Q: What does r²SCAN+rVV10 give for Fm-3m Pd(100) on Pm-3m LaZn(100)?
A: The work of separation is 4.23 J/m², the shortest distance across is 2.40 Å and the contact potential is 1.04 eV.

Task: estimate the DFT-r2SCAN result for AlPS4 (I-4).
Answer: energy above hull 15 meV/atom, cohesive energy 3.82 eV/atom and density 2.26 g/cm³